Computed values

Formula, Symmetry, Method, "Cell volume V (hexagonal axes, Z = 3) [Å³]", Volume per atom [Å³]
BaPbZr2O6, R3, r²SCAN, 442.5, 14.75